Task: estimate the DFT (r2SCAN) result for Mn6MoW2 [Fmmm] (remark: doubtful).
Answer: volume 14.2 Å3/atom

Q: What does AMSET without the carriers' screening of phonons (r2SCAN's bands fitted to HSE06's, with spin-orbit coupling) give for cesium gallium antimonide (CsGaSb₄) [Pnma, orthorhombic] (temperature: 600, bands: hse06, carriers: electrons, doping: 19)?
A: The fraction of electron scattering due to polar phonons in the pure crystal at 600 K is 80 %, the polar optical phonon scattering rate of electrons in the pure crystal at 600 K is 31.6 per ps, the σ (AMSET, n<sub>e</sub> = 10¹⁹ cm⁻³, T = 600 K) is 219 S/cm and the AMSET thermopower at n = 10¹⁹ cm⁻³ and T = 600 K is -257 μV/K.

Task: estimate the hybrid DFT (HSE06) result for InSiO<sub>3</sub> [P-31m].
Answer: calculated band gap 4.35 eV

Q: What does r2SCAN+SOC give for HfTa<sub>2</sub>V<sub>3</sub>C<sub>3</sub> [P3m1]?
A: The average DOS within approximately ±0.2 eV of the Fermi level is 0.513 states/eV per atom.

Q: What does DFT (r2SCAN) give for La<sub>2</sub>Zn<sub>2</sub>Sn [Cmmm]?
A: The imaginary part of the interband dielectric function at 3 eV is 13 and the imaginary part of the interband dielectric function at 5 eV is 8.2.

Q: What does DFT (r2SCAN) give for Mn<sub>2</sub>RhAu<sub>6</sub> [C2/m]?
A: The volume is 16.6 Å3/atom.

Task: estimate the HSE06 + SOC result for mobile holes (h⁺) in ZnP<sub>2</sub> [Pna2<sub>1</sub>].
Answer: peak relaxation-time-normalized power factor at 300 K 28 ×10¹⁰ W/(m K² s), peak relaxation-time-normalized power factor at 600 K 73 ×10¹⁰ W/(m K² s) and peak relaxation-time-normalized power factor at 900 K 100 ×10¹⁰ W/(m K² s)

Q: What does r2SCAN+rVV10 give for Cs<sub>2</sub>Li<sub>3</sub>GaSe<sub>4</sub> [Ibam]?
A: The energy above the convex hull is 0.0 meV per atom, the energy of cohesion is 3.42 eV atom⁻¹ and the mass per unit volume is 4.28 g/cm^3.

Q: What does r2SCAN+U+rVV10 shifted to the HSE06 gap give for Tl2SrCrCl6 [P-1]?
A: The refractive index in the long-wavelength limit is 1.82, the ε<sub>inf</sub> is 3.32, the refractive index at a wavelength of 589 nm is 1.85, the zero-frequency electronic birefringence Δn(0) is 0.020, the birefringence (λ = 589 nm) is 0.022 and the Abbe value is 36.

Task: estimate the r2SCAN+rVV10 result for K<sub>2</sub>Sc<sub>2</sub>SnS<sub>6</sub> [C2/m] (at 300 K).
Answer: κ<sub>lat</sub> (a axis) 3.3 W/mK, b-axis lattice thermal conductivity 3.0 W/mK and LTC along the c-axis 1.7 W/mK

Q: What does r2SCAN shifted to the HSE06 gap give for Cs(H<sub>3</sub>PO<sub>4</sub>)(H<sub>2</sub>PO<sub>4</sub>) [P2<sub>1</sub>/c]?
A: The refractive index for 589 nm light polarised at an angle of 27° to the a-axis is 1.50, the RI at 589 nm (20° from the c axis) is 1.53 and the RI at 589 nm (along b) is 1.53.

Task: estimate the r2SCAN + SOC result for CsRbGeOSeS [C2/m].
Answer: bandgap (r2SCAN, SOC included) 3.02 eV

Q: What does r2SCAN+SOC give for ZrCu<sub>4</sub>ZnAl<sub>2</sub> [P4/mmm]?
A: The ΔE<sub>f</sub> is -0.24 eV atom⁻¹.

Q: What does r2SCAN + SOC give for Sb2TeS5 [Cmcm] (remark: The undoped crystal's own electrons and holes change the coefficient by 10 μV/K or more up to 10¹⁹ per cm³ at 600 K and up to 10²⁰ at 900 K, and the second set's often at heavier doping and lower temperature too. Those values, of which some even have their sign reversed, hang on the gap, and on giving electrons and holes the same relaxation time. r2SCAN usually makes a gap too narrow)?
A: The Seebeck coefficient at zero doping and T = 300 K is -413 μV/K, the Seebeck coefficient at zero doping and T = 600 K is -266 μV/K and the Seebeck coefficient at zero doping and T = 900 K is -218 μV/K.

Task: estimate the DFT (r2SCAN) result for ZrZnPN [R-3m].
Answer: conduction-band density-of-states effective mass 2.5 m_0, conduction band effective density of states N<sub>c</sub> at 300 K 9.8e+19 cm⁻³, energy difference between the first and second conduction bands 0.96 eV, hole effective mass 0.36 m_0, m<sub>dh</sub>* 0.77 m_0 and VB effective density of states at 300 K 1.7e+19 cm⁻³

When MnAu4 (I4/m) is measured, the magnetic anisotropy constant is 0.3 MJ/m³ (uniaxial constant Ku, extrapolated to 0 K, torque magnetometry). When MnAu4 (Ni4Mo type, I4/m) is measured, the saturation moment per atom is 0.83 μB (extrapolated to 0 K).
Task: estimate the r2SCAN + SOC result for MnAu4 [C2/m].
Answer: magnetocrystalline anisotropy coefficient 0.090 MJ/m³ and spin magnetization 0.59 T

Task: estimate the RPBE result for tetradymite-type Sb<sub>2</sub>Te<sub>2</sub>Se (remark: it relaxed far from the starting structure).
Answer: ΔE<sub>f</sub> -0.18 eV atom⁻¹

Task: estimate the DFT (r2SCAN) result for Y4CNS2 [P2/m].
Answer: volume 18.3 Å3/atom

Task: estimate the hybrid DFT (HSE06) result for Cr6SnGe [P-6m2] (1 + 1 superlattice).
Answer: volume 13.1 Å3/atom

Q: What does DFT (r2SCAN) give for ScZrAu<sub>6</sub> [Pmm2]?
A: The imaginary part of the interband dielectric function at 0.5 eV is 84, the imaginary part of the interband dielectric function at 0.75 eV is 42, the imaginary part of the interband dielectric function at 1 eV is 30, the imaginary part of the interband dielectric function at 1.25 eV is 22, the imaginary part of the interband dielectric function at 1.5 eV is 17 and the imaginary part of the interband dielectric function at 2 eV is 15.

Q: What does DFT (r2SCAN) give for ZnGa<sub>3</sub>Al<sub>4</sub> [Pmna]?
A: The imaginary part of the interband dielectric function at 0.5 eV is 263, the imaginary part of the interband dielectric function at 0.75 eV is 102, the imaginary part of the interband dielectric function at 1 eV is 50, the imaginary part of the interband dielectric function at 1.25 eV is 48, the imaginary part of the interband dielectric function at 1.5 eV is 49 and the imaginary part of the interband dielectric function at 2 eV is 20.

Q: What does DFT (r2SCAN) give for a-Co<sub>75</sub>Fe<sub>11</sub>B<sub>14</sub> (remark: a learned potential made the glass)?
A: The mass density ρ<sub>m</sub> is 8.385 g/cm^3, the average coordination number is 12.34, the bond length averaged over all bonds is 2.444 Å and the energy of formation is 0.048 eV atom⁻¹.

Q: What does r2SCAN+rVV10 give for hexagonal aluminum diboride (0001) on cubic indium antimonide (110) (remark: this method failed a lab check: work of separation)?
A: The work of separation is 0.92 J/m2.

Q: What does r2SCAN+rVV10 give for Bi<sub>3</sub>AsS<sub>3</sub> [P2<sub>1</sub>/m]?
A: The ΔE<sub>f</sub> is -0.27 eV atom⁻¹.